First-principles data

According to DFT (r2SCAN), Pd₂SmGe₂ (I4/mmm) has a convex hull distance ΔE_hull of 0.0 meV atom⁻¹, a D(EF) of 0.47 per eV per atom, a bare Sommerfeld coefficient of 5.55 mJ/(mol K²) and a density ρ of 9.10 g/cm³.
According to PBEsol+DMFT, Sn₂Ag₃Co₃ (P-4m2) has a Sommerfeld coefficient γ of 20.016 mJ/(mol K²).
According to DFT (r2SCAN), 1T-VLiS₂ has a convex hull distance ΔE_hull of 0.0 meV atom⁻¹, a cohesive energy per atom of 4.41 eV per atom, a D(EF) of 0.11 per eV per atom, a bare Sommerfeld coefficient of 1.04 mJ/(mol K²) and a density ρ of 3.21 g/cm³.
At the DFT (r2SCAN) level, PtPd₄Ni₄ (I4/mmm) shows a convex hull distance ΔE_hull of 51 meV atom⁻¹, a cohesive energy per atom of 4.52 eV per atom, a D(EF) of 1.14 per eV per atom, a bare Sommerfeld coefficient of 24.21 mJ/(mol K²), a density ρ of 11.93 g/cm³ and a ΔHf (incl. SOC) of 0.002 eV per atom.
According to PBEsol+DMFT, the (0 0 1) facet of SnNi₂As (Pmmn) (6.5 Å film) has a Sommerfeld coefficient γ of 5.864 mJ/(mol K²).
According to DFT (r2SCAN), Hf₄SnC₂Bi (P-6m2) has a convex hull distance ΔE_hull of 38 meV atom⁻¹, a cohesive energy per atom of 6.51 eV per atom, a D(EF) of 0.38 per eV per atom, a bare Sommerfeld coefficient of 7.28 mJ/(mol K²), a density ρ of 12.46 g/cm³ and a ΔHf (incl. SOC) of -0.729 eV per atom.
At the PBEsol+DMFT level, Cu₄Ni₃ (C2/m) shows a Sommerfeld coefficient γ of 36.624 mJ/(mol K²).
According to DFT (r2SCAN), InScN₂ (I4₁/amd) has a S_298.15 of 79.84 J/(mol K).
According to r²SCAN+U, mullite-type Mn₂NdO₅ has a CV,m at 50 K of 15.2 J/(mol K), a CV,m at 100 K of 49.6 J/(mol K), a CV,m at 200 K of 112.8 J/(mol K), a CV,m at 298 K of 148.8 J/(mol K), a CV,m at 600 K of 184.0 J/(mol K) and a CV,m at 1000 K of 193.6 J/(mol K).
At the DFT (r2SCAN) level, BeZn₃S₄ (R3m) shows a CV,m at 50 K of 36.8 J/(mol K), a CV,m at 100 K of 87.2 J/(mol K), a CV,m at 200 K of 149.6 J/(mol K), a CV,m at 298 K of 172.8 J/(mol K), a CV,m at 600 K of 192.0 J/(mol K) and a CV,m at 1000 K of 196.8 J/(mol K).
According to PBEsol+DMFT, Nb3Cr8Zn (P3m1) has a Sommerfeld coefficient γ of 30.01 mJ/(mol K²).
According to DFT (r2SCAN), IrCs₄O₄ (C2/m) has a S_vib(50 K) of 70.2 J/(mol K), a S_vib(100 K) of 154.8 J/(mol K), a S_vib(200 K) of 268.2 J/(mol K), a S_vib(298 K) of 344.7 J/(mol K), a S_vib(600 K) of 491.4 J/(mol K) and a S_vib(1000 K) of 603.0 J/(mol K).
According to r²SCAN, harmonic, Ag₂GeTeS₂ (Imm2) has an ω_upper/ω_lower of the lowest phonon gap (r2SCAN, 1 if none) of 1.12, a r2SCAN ZPE of 28.4 meV atom⁻¹ and a S_vib(298 K, r2SCAN) of 248.4 J/(mol K).
According to DFT (r2SCAN), G-phase Ni₁₆Mg₆Si₇ has a CV,m at 50 K of 87 J/(mol K), a CV,m at 100 K of 322 J/(mol K), a CV,m at 200 K of 563 J/(mol K), a CV,m at 298 K of 641 J/(mol K), a CV,m at 600 K of 702 J/(mol K) and a CV,m at 1000 K of 716 J/(mol K).
According to PBEsol+DMFT, In₄RhLaSi₂ (P4/mmm) has a Sommerfeld coefficient γ of 4.112 mJ/(mol K²).
According to r²SCAN+rVV10, Bi₂Te₂S (P2₁/m) has a S_vib(50 K) of 58.0 J/(mol K), a S_vib(100 K) of 119.0 J/(mol K), a S_vib(200 K) of 196.0 J/(mol K), a S_vib(298 K) of 243.5 J/(mol K), a S_vib(600 K) of 329.5 J/(mol K) and a S_vib(1000 K) of 393.0 J/(mol K).
According to DFT (r2SCAN), CuNbTi (P4/nmm) has a convex hull distance ΔE_hull of 21 meV atom⁻¹, a cohesive energy per atom of 5.08 eV per atom, a D(EF) of 0.88 per eV per atom, a bare Sommerfeld coefficient of 6.24 mJ/(mol K²) and a density ρ of 7.33 g/cm³.
According to PBEsol+DMFT, WMn4Al (F-43m) has a Sommerfeld coefficient γ of 32.958 mJ/(mol K²).
At the PBEsol+DMFT level, In₂Ni₁₂VTa (I4/mmm) shows a Sommerfeld coefficient γ of 7.14 mJ/(mol K²).
At the DFT (r2SCAN) level, PdY₆Se₂S₃ (C2/m) shows a convex hull distance ΔE_hull of 27 meV atom⁻¹, a cohesive energy per atom of 5.50 eV per atom, a D(EF) of 0.46 per eV per atom, a bare Sommerfeld coefficient of 13.1 mJ/(mol K²) and a density ρ of 5.46 g/cm³.
According to DFT (r2SCAN), Ga₄Ag₄Y₃ (Immm) has a convex hull distance ΔE_hull of 44 meV atom⁻¹, a cohesive energy per atom of 3.68 eV per atom, a D(EF) of 0.44 per eV per atom, a bare Sommerfeld coefficient of 11.3 mJ/(mol K²) and a density ρ of 7.27 g/cm³.
At the a learned potential, quasi-harmonic to first order, at constant pressure, on a structure that the potential relaxed and DFT didn't level, IrTaSi (Pnma) shows a constant-pressure heat capacity at room temperature from a machine-learning potential of 67.2 J/(mol K).
According to DFT (r2SCAN), Hf2Pd9Bi (P4/mmm) has a convex hull distance ΔE_hull of 5 meV atom⁻¹, a cohesive energy per atom of 4.99 eV per atom, a D(EF) of 0.28 per eV per atom, a bare Sommerfeld coefficient of 8.0 mJ/(mol K²), a density ρ of 12.95 g/cm³ and a ΔHf (incl. SOC) of -0.650 eV per atom.
At the PBEsol+DMFT level, TiB2 (P6/mmm) (on the lattice of CrB2) shows a Sommerfeld coefficient γ of 0.873 mJ/(mol K²). Measurements on unstrained TiB2 (P6/mmm) find a Sommerfeld coefficient of 1.401 mJ/(mol K²).
At the r²SCAN+rVV10 level, Rh2VTe6 (C2/m) shows a convex hull distance ΔE_hull of 94 meV atom⁻¹, a cohesive energy per atom of 3.92 eV per atom, a D(EF) of 0.38 per eV per atom, a bare Sommerfeld coefficient of 8.19 mJ/(mol K²), a density ρ of 7.33 g/cm³ and a ΔHf (incl. SOC) of -0.406 eV per atom.
At the DFT (r2SCAN) level, NaCuMnSe2S (Cmcm) shows a convex hull distance ΔE_hull of 50 meV atom⁻¹, a cohesive energy per atom of 3.44 eV per atom, a D(EF) of 0.31 per eV per atom, a bare Sommerfeld coefficient of 4.38 mJ/(mol K²) and a density ρ of 4.73 g/cm³.
According to DFT (r2SCAN), Sc2MgHf (P4/mmm) has a convex hull distance ΔE_hull of 5 meV atom⁻¹, a cohesive energy per atom of 4.05 eV per atom, a D(EF) of 0.88 per eV per atom, a bare Sommerfeld coefficient of 8.24 mJ/(mol K²), a density ρ of 5.19 g/cm³ and a ΔHf (incl. SOC) of -0.022 eV per atom.
At the a learned potential, harmonic, on a structure that the potential relaxed and DFT didn't level, OsTeSe (P213) (element: Te) shows an ω_upper/ω_lower of the lowest phonon gap (MLIP, 1 if none) of 1.12, a zero-point energy from a machine-learned potential of 33.9 meV atom⁻¹, a vibrational entropy at 298 K by a learned potential of 91.2 J/(mol K), an average vibrational frequency of Te from a machine-learning potential of 176 cm⁻¹ and a √⟨u²⟩ per Cartesian direction for Te at T = 298 K (machine-learned force field) of 0.055 Å.
At the DFT (r2SCAN) level, TiPd2Ag (P4/mmm) shows a convex hull distance ΔE_hull of 61 meV atom⁻¹, a cohesive energy per atom of 4.36 eV per atom, a D(EF) of 0.57 per eV per atom, a bare Sommerfeld coefficient of 5.36 mJ/(mol K²) and a density ρ of 9.75 g/cm³.
According to DFT (r2SCAN), Ga₂GeS (I-42d) has a CV,m at 50 K of 26.4 J/(mol K), a CV,m at 100 K of 56.8 J/(mol K), a CV,m at 200 K of 84.0 J/(mol K), a CV,m at 298 K of 92.0 J/(mol K), a CV,m at 600 K of 97.6 J/(mol K) and a CV,m at 1000 K of 99.2 J/(mol K).
At the DFT (r2SCAN) level, Sn₃Sr₉N₂ (P-3m1) shows a convex hull distance ΔE_hull of 0.0 meV atom⁻¹, a cohesive energy per atom of 3.33 eV per atom, a D(EF) of 0.49 per eV per atom, a bare Sommerfeld coefficient of 16.2 mJ/(mol K²), a density ρ of 4.45 g/cm³ and a ΔHf (incl. SOC) of -0.793 eV per atom.
According to PBEsol+DMFT, Mn3Al (P63/mmc) (remark: not the ground state) has a Sommerfeld coefficient γ of 63.96 mJ/(mol K²).